DFT results

crystal, symmetry, method, remark, result, experiment
LuTaO4, P21/c, r2SCAN, -, energy above hull 20 meV/atom; cohesive energy 7.45 eV/atom; density 9.60 g/cm³; formation energy with spin-orbit coupling -3.500 eV/atom, LuTaO4 (phase not stated): density = 9.75 g/cm³
BaDy₂PdO₅, "P4/mbm, #127", r2SCAN, 4f levels left out, energy above hull 0.0 meV/atom; density 8.68 g/cm³, -
Li₂Y₂PaS₆, "C2/m, #12", r2SCAN, -, energy above hull 33 meV/atom; cohesive energy 5.26 eV/atom; density 4.05 g/cm³; formation energy with spin-orbit coupling -2.033 eV/atom, -
BaSnI4, C2/m, r2SCAN+rVV10, -, energy above hull 66 meV/atom; cohesive energy 3.16 eV/atom; density 4.60 g/cm³; formation energy with spin-orbit coupling -1.225 eV/atom, -
V3O5F3, Cc, r2SCAN+U, -, energy above hull 47 meV/atom; density 3.85 g/cm³, -
CsGd2CuSe3S, Cmcm, r2SCAN+rVV10, -, energy above hull 0.0 meV/atom; cohesive energy 4.86 eV/atom; density 6.09 g/cm³, -
Ca3Mn2Si3O12, I41/a, r2SCAN+U, -, energy above hull 5 meV/atom; density 3.82 g/cm³, -
C₁₂H₁₆F₆N₂O₄V₂, "P1̄, #2", r2SCAN+rVV10, -, energy above hull 151 meV/atom; cohesive energy 4.87 eV/atom; density 2.02 g/cm³, -
C₈H₉I₃O₂Te, "P1̄, #2", r2SCAN+rVV10, -, energy above hull 213 meV/atom; cohesive energy 4.30 eV/atom; density 3.08 g/cm³; formation energy with spin-orbit coupling -0.157 eV/atom, -
Ca2Ge(PO4)2·2H2O, P-1, r2SCAN, -, energy above hull 75 meV/atom; cohesive energy 4.91 eV/atom; density 3.12 g/cm³, -
Li2YbGeO2S2, C2, r2SCAN, -, energy above hull 117 meV/atom; cohesive energy 4.44 eV/atom; density 4.72 g/cm³; formation energy with spin-orbit coupling -1.843 eV/atom, -
Rb₂Li₂PuO₆, "R3̄m, #166", r2SCAN, -, energy above hull 110 meV/atom; cohesive energy 4.32 eV/atom; density 5.03 g/cm³; formation energy with spin-orbit coupling -2.130 eV/atom, -
RaCaCl4, P2/c, r2SCAN+rVV10, -, energy above hull 33 meV/atom; cohesive energy 4.38 eV/atom; density 3.61 g/cm³; formation energy with spin-orbit coupling -2.855 eV/atom, -
Cs₂ReO₃Cl₃, "Pnma, #62", r2SCAN+rVV10, -, energy above hull 0.0 meV/atom; cohesive energy 4.36 eV/atom; density 4.47 g/cm³; formation energy with spin-orbit coupling -1.905 eV/atom, -
Lu₂Ti₂O₅Se₂, "I4/mmm, #139", r2SCAN, -, energy above hull 15 meV/atom; cohesive energy 6.44 eV/atom; density 6.68 g/cm³, -
Rb₂HgBr₃Cl, "Immm, #71", r2SCAN+rVV10, -, energy above hull 30 meV/atom; cohesive energy 2.61 eV/atom; density 4.37 g/cm³; formation energy with spin-orbit coupling -1.444 eV/atom, -
CaGe₃S₄, "Cmcm, #63", r2SCAN, -, energy above hull 122 meV/atom; cohesive energy 3.92 eV/atom; density 3.62 g/cm³, -
C₁₁H₁₂BrClN₂O₂, "P1̄, #2", r2SCAN+rVV10, -, energy above hull 255 meV/atom; cohesive energy 4.75 eV/atom; density 1.74 g/cm³, -
Cs₂MgCrBr₆, "C2/m, #12", r2SCAN+U+rVV10, -, energy above hull 19 meV/atom; density 4.35 g/cm³, -
KCuPdF₆, "P2, #3", r2SCAN, -, energy above hull 64 meV/atom; cohesive energy 3.52 eV/atom; density 3.71 g/cm³, -
RbPu2S6, Immm, r2SCAN+rVV10, -, energy above hull 0.0 meV/atom; cohesive energy 4.54 eV/atom; density 5.64 g/cm³; formation energy with spin-orbit coupling -1.578 eV/atom, -
In₂SiS₃, "P1̄, #2", r2SCAN+rVV10, -, energy above hull 90 meV/atom; cohesive energy 3.79 eV/atom; density 3.91 g/cm³, -
Dy₂Cu(SO₄)₂(TeO₃)₂, "P1̄, #2", r2SCAN+U, 4f levels left out, energy above hull 0.0 meV/atom; density 5.54 g/cm³; net moment without 4f moments 0.00 μB per formula unit; formation energy with spin-orbit coupling -2.092 eV/atom, -
KPbCeBr₆, "P3̄1c, #163", r2SCAN+U, -, energy above hull 20 meV/atom; density 4.01 g/cm³, -
KCrSn₂Cl₈, "P1̄, #2", r2SCAN+U+rVV10, -, energy above hull 34 meV/atom; density 3.21 g/cm³; formation energy with spin-orbit coupling -1.400 eV/atom, -
CsTe₂Se, "P1̄, #2", r2SCAN+rVV10, -, energy above hull 83 meV/atom; cohesive energy 2.69 eV/atom; density 4.81 g/cm³; formation energy with spin-orbit coupling -0.569 eV/atom, -
Na₃NiCo₃O₈, "R3̄m, #166", r2SCAN+U, -, energy above hull 0.0 meV/atom; density 4.87 g/cm³, -
CaCu2O3, Pmmn, r2SCAN, -, energy above hull 36 meV/atom; cohesive energy 4.63 eV/atom; density 4.89 g/cm³, -
NaGeI₃, "P2₁/m, #11", r2SCAN+rVV10, -, energy above hull 36 meV/atom; cohesive energy 2.65 eV/atom; density 4.51 g/cm³; formation energy with spin-orbit coupling -0.723 eV/atom, -
C₁₇H₁₅NO₅, "P1̄, #2", r2SCAN+rVV10, -, energy above hull 330 meV/atom; cohesive energy 5.02 eV/atom; density 1.49 g/cm³, -
Ba2YNbO6, Fm-3m, r2SCAN, -, energy above hull 0.0 meV/atom; cohesive energy 6.56 eV/atom; density 6.06 g/cm³, density = 6.11 g/cm³
V₂Se₃, "P1̄, #2", r2SCAN, -, energy above hull 4 meV/atom; cohesive energy 4.38 eV/atom; density 5.56 g/cm³, -